First-principles data

With PBEsol+DMFT, we obtain for Sc2CoGa (P4/mmm) an electronic heat capacity coefficient γ of 10.652 mJ/(mol K²).
Calculations on Ti4SnC2Se (P-6m2) with PBEsol+DMFT yield an electronic heat capacity coefficient γ of 9.344 mJ/(mol K²).
With PBEsol+DMFT, we obtain for B19 VPt (Pmma) (+1.2% uniaxial strain along [100]) an electronic heat capacity coefficient γ of 6.828 mJ/(mol K²).
With PBEsol+DMFT, we obtain for Au7AgCoSn3 (Imm2) an electronic heat capacity coefficient γ of 56.05 mJ/(mol K²).